Calculated properties

Electrons in Sr-åkermanite (strontium magnesium disilicate) was studied in HSE06+SOC, where its Seebeck coefficient at 900 K (doping 1e+18 per cm³) equals -535 μV/K, its Seebeck coefficient at 900 K (doping 1e+19 per cm³) equals -338 μV/K and its Seebeck coefficient at 900 K (doping 1e+20 per cm³) equals -157 μV/K.